First-principles data

[r2SCAN+rVV10] glassy Ag5Ge23As35Se37 (remark: a learned potential made the glass): harmonic lattice specific heat CV at 100 K = 0.222 J/(g K), harmonic lattice specific heat CV at 150 K = 0.267 J/(g K), harmonic lattice specific heat CV at 200 K = 0.288 J/(g K), harmonic lattice specific heat CV at 250 K = 0.299 J/(g K), harmonic lattice specific heat CV at room temperature = 0.306 J/(g K), harmonic lattice specific heat CV at 400 K = 0.312 J/(g K)
[HSE06] ordered In0.6Ga0.4Bi (R3m): calculated Eg = 0.00 eV
[r2SCAN+rVV10] VCrTe4 (P21/c): magnetic moment per atom = 0.86 μB/atom
[r2SCAN+rVV10] Cu(111) on LaPO4(010) (monazite structure) (remark: this method failed a lab check: a work of adhesion's change between two substrates): W_sep = 0.590 J m⁻², interfacial work of adhesion (bounded above by 2γ of the metal) = 0.594 J m⁻², θc = 133 degrees
[r2SCAN+rVV10] ScZnCsSe3 (Cmcm): cesium 5p occupation number per atom = 6.0, band center ε_5p − E_VBM of occupied Cs states = -8.21 eV, zinc 3d occupation number per atom = 10, band center ε_3d − E_VBM of occupied Zn states = -6.60 eV, scandium 3d occupation number per atom = 1.6, selenium 4p occupation number per atom = 5.0
[r2SCAN shifted to the HSE06 gap] Ga2Se2S (Cc): refractive index n at 3° from [100] (λ = 589 nm) = 2.65, nb(589 nm) = 2.70, n(589 nm) nearly ⊥ ab = 2.74
[r2SCAN+rVV10] monoclinic TaS3 (P21/m): unscreened plasma energy of the conduction electrons = 2.08 eV, unscreened plasma energy (minimum over polarisation directions) = 0.23 eV, lowest plasmon energy = 0.98 eV, interband transition threshold = 0.98 eV, width of the transparency window above the plasmon = 0.01 eV, solar absorptance at zero transmittance = 67 %
[r2SCAN] MoScO4 (P2/c): atomic volume = 11.2 Å³ per atom
[r2SCAN] Ta4HfB6 (Cmmm): C_abs/V of a small sphere in water (400–700 nm) = 14 μm²/μm³, C_abs/V of a small sphere in water (700–1350 nm) = 4.8 μm²/μm³
[r2SCAN] V3Ir4Zn (P4/mmm): PDOS(EF) of vanadium 3d orbitals per eV per atom of V = 0.94, PDOS(EF) of iridium 5d orbitals per eV per atom of Ir = 0.39, PDOS(EF) of zinc 3d orbitals per eV per atom of Zn = 0.013
[r2SCAN] Mo3U3Cs4O20 (P1): hole mass mh at 4° off the b-axis = 5.6 m_0, effective hole mass along a direction 6° from the a axis = 11 m_0
[AM05] Mo2TaC3 (P-6m2): DOS near EF (about ±0.4 eV) = 0.400 states/eV per atom
[r2SCAN] Mg2VRh3 (Cmmm): electronic DOS at the Fermi energy = 0.29 per eV per atom
[r2SCAN] orthorhombic perovskite PZO (Pbam): stiffness matrix element C44 = 71.4 GPa, stiffness matrix element C55 = 62.6 GPa, stiffness matrix element C66 = 72.7 GPa
[r2SCAN] D022 TaPd3 (I4/mmm), at 10 GPa: relative volume change = -3.851 %
[r2SCAN with HSE06 band edges] CaZn(CO3)2 (R-3), Zn on Ca's site, in the growth that favours it most (remark: further charges may be stable): formation energy at the VBM for charge state 0 = 0.43 eV